{"compound": "Hg3SnPb2As3Sb3", "space_group": "Cm", "method": "HSE06", "atomic volume [A^3/atom]": 32.6}
{"compound": "intermetallic Co2PtNi2", "space_group": "I4/mmm", "method": "r2SCAN", "atomic volume [A^3/atom]": 11.7}
{"compound": "intermetallic La2Al", "space_group": "Pnma", "method": "r2SCAN", "atomic volume [A^3/atom]": 30.8}
{"compound": "La2Pd4CuP3", "space_group": "P-4m2", "method": "r2SCAN", "atomic volume [A^3/atom]": 17.9}
{"compound": "intermetallic Ni5Pt3", "space_group": "Cmmm", "method": "r2SCAN", "atomic volume [A^3/atom]": 12.6}
{"compound": "cesium indium bismuth hydride CsInBiH", "space_group": "P3m1", "system": "+1% biaxial strain in the (0001) plane", "method": "PBEsol", "atomic volume [A^3/atom]": 32.4}
{"compound": "NiCu4Zn15", "space_group": "P4/mmm", "method": "r2SCAN", "atomic volume [A^3/atom]": 13.0}
{"compound": "CuPt-type In0.5Ga0.5As", "method": "CHGNet 0.3.0 (machine-learned potential)", "atomic volume [A^3/atom]": 26.6}
{"compound": "ordered SrPt2Sn1.5Ge0.5", "space_group": "P-4m2", "method": "r2SCAN", "atomic volume [A^3/atom]": 22.4}
{"compound": "sodium palladium carbide Na2PdC2", "space_group": "P-3m1", "method": "HSE06", "atomic volume [A^3/atom]": 18.3}
{"compound": "ordered BaS0.5Te0.5", "space_group": "R-3m", "method": "r2SCAN", "atomic volume [A^3/atom]": 38.2}
{"compound": "intermetallic Pd3Cu4", "space_group": "R-3m", "method": "r2SCAN", "atomic volume [A^3/atom]": 13.0}